Computed values

Compound, Space group, experiment, Theory, Remark, Formation energy [eV per atom]
Sr2NH, Fd-3m, -, OFR2, doubtful: it includes the strain energy of another functional's geometry, -0.75
Ni(C2H8N2)(C2O4), "C2/m, No. 12", -, r2SCAN+rVV10, -, -0.63
Ti2ZnN, "Cmcm, No. 63", -, DFT-PBEsol, -, -1.20
GeO2, P-3m1, GeO2 (phase not stated): formation enthalpy -580 kJ/mol (298 K), r2SCAN+U, -, -1.75
CoScTe, F-43m, -, DFT-r2SCAN, -, -0.77
Sc3AlC, "Cmmm, No. 65", -, DFT-HSE06, -, -0.64
ErMo3, "R-3m, No. 166", -, DFT-r2SCAN, -, 0.17
post-perovskite MgSiO3, -, "MgSiO3 (enstatite, Pbca): formation enthalpy -1548.9 kJ/mol (298 K)", DFT-r2SCAN, -, -2.87
AgCuAl2S4, I-42m, -, r2SCAN+rVV10, -, -0.90
SrSb2, "P2_1/m, No. 11", -, DFT (LDA), doubtful: it includes the strain energy of another functional's geometry, -0.75
Ba2FeOsO6, "R-3m, No. 166", -, r2SCAN+U, -, -2.27
Ge2SbAsSe2, "P3m1, No. 156", -, r2SCAN+rVV10, -, -0.13